Simulation summary

orthorhombic CdGaON (Pca2$_{1}$, no. 29) | r²SCAN | valence band edge slope dE_v/dT at 300 K with fixed lattice parameters 0.20 meV/K | ZPR_v at fixed lattice constants 106 meV | fixed-lattice ΔE$_{VBM}$(300 K) 141 meV
rhombohedral GaAl$_{3}$O$_{6}$ (R$\bar{3}$, no. 148) | r²SCAN | conduction band edge slope dE_c/dT at 300 K with fixed lattice parameters -0.25 meV/K | zero-point shift ΔE$_{CBM}$ excluding lattice expansion -263 meV | CBM renormalization at 300 K without thermal expansion -297 meV
CdGaSbTe (R3m) | r²SCAN | conduction band edge slope dE_c/dT at 300 K with fixed lattice parameters -0.05 meV/K | zero-point shift ΔE$_{CBM}$ excluding lattice expansion -6 meV | CBM renormalization at 300 K without thermal expansion -17 meV
cubic Cd$_{3}$ZnS$_{4}$ (P$\bar{4}$3m, no. 215) | r²SCAN | valence band edge slope dE_v/dT at 300 K with fixed lattice parameters 0.18 meV/K | ZPR_v at fixed lattice constants 53 meV | fixed-lattice ΔE$_{VBM}$(300 K) 87 meV
monoclinic barium orthotitanate | r²SCAN | conduction band edge slope dE_c/dT at 300 K with fixed lattice parameters -0.59 meV/K | zero-point shift ΔE$_{CBM}$ excluding lattice expansion -226 meV | CBM renormalization at 300 K without thermal expansion -333 meV
orthorhombic RhAsS (Pca2$_{1}$, no. 29) | r²SCAN | conduction band edge slope dE_c/dT at 300 K with fixed lattice parameters -0.11 meV/K | zero-point shift ΔE$_{CBM}$ excluding lattice expansion -22 meV | CBM renormalization at 300 K without thermal expansion -42 meV
low-temperature argyrodite Cu$_{8}$GeS$_{6}$ | r²SCAN | valence band edge slope dE_v/dT at 300 K with fixed lattice parameters 0.03 meV/K | ZPR_v at fixed lattice constants 21 meV | fixed-lattice ΔE$_{VBM}$(300 K) 25 meV
chalcopyrite silver gallium selenide | r²SCAN | valence band edge slope dE_v/dT at 300 K with fixed lattice parameters -0.06 meV/K | ZPR_v at fixed lattice constants 18 meV | fixed-lattice ΔE$_{VBM}$(300 K) -6 meV
wurtzite zinc telluride | r²SCAN | conduction band edge slope dE_c/dT at 300 K with fixed lattice parameters -0.20 meV/K | zero-point shift ΔE$_{CBM}$ excluding lattice expansion -17 meV | CBM renormalization at 300 K without thermal expansion -67 meV